Computed values

PET-OMat-S (machine-learned potential) gives cubic double perovskite Sr2MnWO6 (Fm-3m) a cell volume (Z = 4) of 543.0 Å³. r2SCAN gives LaY2Ni3In3 (Amm2) a volume of the unit cell (Z = 2) of 373.1 Å³. r²SCAN+rVV10 gives HgTcO4Cl (C2/m) a conventional cell volume of 525.6 Å³, a number of atoms in the cell of 28 and a volume per atom of 18.77 Å³. r2SCAN predicts that L12 MnZn3 (Pm-3m) has a conventional cell volume of 55.28 Å³ and a number of formula units Z of 1. LAK gives GaAlSe2 (I4/mcm) a volume of the conventional unit cell of 414.3 Å³ and a number of formula units Z of 4. SevenNet-0 (machine-learned potential) gives W3Fe3Ge2 (Pmmm) (remark: doubtful: it relaxed to a cell whose proportions differ from the given one's by over 8%) a unit cell volume of 109.8 Å³ and a number of formula units Z of 1. rVV10 gives CH6BF4N3 (R3m) a volume of the unit cell (hexagonal axes) of 402.6 Å³ and a number of atoms in the cell of 45. SevenNet-0+D3(BJ) (machine-learned potential) gives Sc2Ti4O11 (C2/m) a unit cell volume (Z = 2) of 403.6 Å³ and a volume per atom of 11.87 Å³. r2SCAN predicts that Sc4Ir7Si6 (Im-3m) has a volume of the conventional unit cell (Z = 2) of 516.5 Å³ and a volume per atom of 15.19 Å³. r²SCAN+U+rVV10 predicts that CrSi4O11 (P1) has a cell volume of 461.1 Å³ and a number of formula units Z of 2. r²SCAN+U predicts that Ca12BiFe4Al3Zr8Si4O48 (C2) has a unit-cell volume of 2018 Å³, a number of formula units Z of 2 and a volume per atom of 12.61 Å³. PBEsol gives CdZn3 (Pmm2) (remark: doubtful: it relaxed to a cell whose proportions differ from the given one's by over 8%) a unit-cell volume of 61.15 Å³, a number of formula units Z of 1 and a volume per atom of 15.29 Å³.